Simulation summary

When tetragonal Zr₂Si₂AsTe in P4/nmm, No. 129 is calculated with r²SCAN, the cell volume V (12 atoms) is 247.8 Å³.